First-principles data

| Formula | Space group | Theory | Remark | Result |
|---|---|---|---|---|
| Li₂Cl₃ | R3̄c, #167 | LDA | - | unit cell volume (hexagonal axes, 30 atoms) 519.7 Å³ |
| TiCu3 | Pm-3m | MACE-MPA-0 (machine-learned potential) | - | unit cell volume 53.33 Å³; number of atoms in the cell 4; volume per atom 13.33 Å³ |
| Li₆InN₃ | P1̄, #2 | r²SCAN | - | unit cell volume (Z = 2) 194.2 Å³ |
| MoWAu₁₀ | C2/m, #12 | EAM (force field) | - | unit cell volume 413.4 Å³; number of formula units Z 2 |
| NaLiC₂ | Imm2, #44 | PBE+D4 | - | unit cell volume 122.0 Å³; number of formula units Z 2 |
| In5Ga2As7 | I-4m2 | PET-OMAD-S (machine-learned potential) | - | unit cell volume 745.5 Å³; number of atoms in the cell 28 |
| La₃Ni₃Sb₄ | I4̄3d, #220 | r²SCAN | - | unit cell volume (40 atoms) 932.4 Å³ |
| LaYSb2B2N2 | P4mm | revTPSS | - | unit cell volume (Z = 1) 145.6 Å³; volume per atom 18.20 Å³ |
| Ge₉Si | I4̄m2, #119 | GFN1-xTB (tight binding) | - | unit cell volume 482.8 Å³; number of formula units Z 2; volume per atom 24.14 Å³ |
| Ba₂Rh₉In₇ | P6/mmm, #191 | r²SCAN | - | unit cell volume (Z = 1) 371.3 Å³ |
| Ge | Cmcm, #63 | HSE06 | - | unit cell volume 77.04 Å³; number of atoms in the cell 4 |
| Li₂CoAgH₆ | P3̄m1, #164 | r²SCAN | - | unit cell volume 93.10 Å³; number of formula units Z 1 |
| BaCr₂As₂ | I4/mmm, #139 | PBEsol | not the ground state | unit cell volume 204.4 Å³; number of formula units Z 2 |
| TiHfCN | P4/mmm | PET-OMat-S (machine-learned potential) | - | unit cell volume 44.22 Å³; number of atoms in the cell 4 |
| FePd6Cu | P4/mmm | PBEsol | - | unit cell volume 111.1 Å³; number of formula units Z 1 |
| FeZnSb | F4̄3m, #216 | r²SCAN | - | unit cell volume (12 atoms) 223.0 Å³ |
| La₃CSb | Pm3̄m, #221 | r²SCAN+rVV10 | - | unit cell volume (5 atoms) 137.8 Å³ |
| TiSnS₄ | Cmmm, #65 | r²SCAN | - | unit cell volume (12 atoms) 257.2 Å³ |
| YScIn₂N₄ | P4mm, #99 | AM05 | - | unit cell volume (8 atoms) 101.7 Å³; volume per atom 12.71 Å³ |
| B2 ScIr | Pm3̄m, #221 | optB88-vdW | - | unit cell volume 33.46 Å³; number of atoms in the cell 2 |
| Be₃ZnS₂Te₂ | R3m, #160 | PBE | - | unit cell volume (hexagonal axes, 24 atoms) 479.6 Å³ |
| B2 NiGa | Pm3̄m, #221 | rVV10 | - | unit cell volume (Z = 1) 25.26 Å³; volume per atom 12.63 Å³ |
| Cs₂Ag₂TiS₄ | C222, #21 | HSE12s+SOC | - | unit cell volume 521.0 Å³; number of formula units Z 2 |
| ZrSn₃S₇Se | P3m1, #156 | vdW-DF3-opt1 | - | unit cell volume (12 atoms) 274.3 Å³; volume per atom 22.86 Å³ |
| RbLiFeBr4 | I-4 | r²SCAN+U+rVV10 | - | unit cell volume 478.7 Å³; number of atoms in the cell 14; volume per atom 34.19 Å³ |
| Zn₃ScGaO₆ | R3m, #160 | SevenNet-l3i5+D3(BJ) (machine-learned potential) | - | unit cell volume (hexagonal axes, 33 atoms) 395.9 Å³ |
| Ge₂S₃ | R3̄, #148 | r²SCAN+rVV10 | - | unit cell volume (hexagonal axes) 637.3 Å³; number of atoms in the cell 30; volume per atom 21.24 Å³ |
| Tl₄TiO₄ | P2₁/c, #14 | r²SCAN+rVV10 | - | unit cell volume (36 atoms) 788.4 Å³; volume per atom 21.90 Å³ |
| HfSn2Se6 | C2/m | PBE+D3(BJ) | - | unit cell volume 456.0 Å³; number of formula units Z 2 |
| Sr₅In | R32, #155 | r²SCAN | - | unit cell volume (hexagonal axes, Z = 3) 839.1 Å³ |
| BeCu₂ZrS₄ | I4̄2m, #121 | SevenNet-0 (machine-learned potential) | - | unit cell volume 295.4 Å³; number of formula units Z 2 |
| TaRu₄Al₃ | P4/mmm, #123 | PBEsol | - | unit cell volume (8 atoms) 110.1 Å³; volume per atom 13.76 Å³ |